crystal, functional, binding energy [meV/Å²], spacing [Å], interface dipole [eV]
ZrSeS/PtTeS van der Waals heterostructure, r2SCAN+rVV10, 14.40, 3.24, -0.067
ZrSSe/MoSSe van der Waals heterostructure, r2SCAN+rVV10, 15.75, 3.505, 0.091
W0.25Mo0.75S2/WS2 van der Waals heterostructure, r2SCAN+rVV10, 17.95, 3.397, 0.028
MgAl2S4/BiTeCl van der Waals heterostructure, r2SCAN+rVV10, 10.2, 3.35, -0.0198